Formula  Space group  System  Theory  Remark  Result
orthorhombic Ge2 Rh4 Tm1  Pnma  -  DFT (r2SCAN)  -  states at the Fermi level per eV per atom of its element (Tm 5d) 0.20; states at the Fermi level per eV per atom of its element (Rh 4d) 0.47; states at the Fermi level per eV per atom of its element (Ge 4s) 0.019; states at the Fermi level per eV per atom of its element (Ge 4p) 0.15
tetragonal Al2 Zr3  P4$_{2}$/mnm  -  DFT (r2SCAN)  -  volume 20.5 Å³ per atom
Hf2ON2  P1  Al on Hf's site, site 1a at 0.3 0.04 0.75  DD-RSH-CAM  further charges may be stable  transition level above valence band (0/-1) 0.77 eV; transition level below conduction band (0/-1) 2.77 eV
orthorhombic PbZrO$_{3}$ (lead(II) zirconate)  Amm2  O 1s photoelectron line  hybrid DFT (HSE06)  -  binding energy from the valence band top 526.66 eV
Ca$_{4}$Ir$_{0.25}$Pt$_{0.75}$O$_{6}$  R-3c  disordered solid solution  DFT (r2SCAN)  -  mean sizes of spin moments in atomic spheres (Ir) 0.46 μB
hexagonal Sr1 Zn5  P6/mmm  -  DFT (r2SCAN)  -  computed band gap 0.00 eV
cubic Ni4 Pd1 Ta1  F-43m  -  DFT (r2SCAN)  -  absorption of a small sphere in water (400 to 700 nm) 11 μm²/μm³; absorption of a small sphere in water (700 to 1350 nm) 3.2 μm²/μm³
HgHfCl6  R-3  -  hybrid DFT (HSE06)  -  computed band gap 3.41 eV
monoclinic BIT  -  substitutional Pb on the Bi site (Pb$_{Bi}$), site 2a at 0.45 0.25 0.74, in the growth that favours it most  r²SCAN with HSE06 band edges  -  formation energy with Fermi level at valence band top (charge +1) -0.18 eV; formation energy with Fermi level at valence band top (charge 0) 1.12 eV; formation energy with Fermi level at valence band top (charge -1) 1.98 eV
monoclinic O6 Se2 Ti1  P2$_{1}$/c  at 300 K  DFT (r2SCAN)  -  frequency below which heat is carried in 100 nm grains (50%) 83 cm-1; frequency below which heat is carried in 100 nm grains (90%) 364 cm-1
alpha-TeO2  P41212  Cr substituting for Te, 1 in 8  RS-DDH  doubtful  computed gap between filled and empty levels 3.148 eV
monoclinic SrNi$_{2}$(AsO$_{4}$)$_{2}$·2H$_{2}$O  C2/m  -  r²SCAN+U  -  energy above hull 0.0 meV/atom; density 4.41 g/cm³
hexagonal N2 Ta1 Y1  P6$_{3}$/mmc  -  DFT (r2SCAN)  -  bulk modulus 260 GPa
orthorhombic HgC$_{4}$N$_{2}$H$_{4}$Br$_{2}$  Imma  -  r²SCAN+rVV10  -  computed least direct gap with spin-orbit coupling 2.28 eV
As2Se2S  R-3m  -  r²SCAN+rVV10  -  mean electron mass 0.18 electron masses
hexagonal Au1 Ba2 Cu1 Sb2  P-6m2  -  r²SCAN+rVV10  -  energy of formation -0.94 eV per atom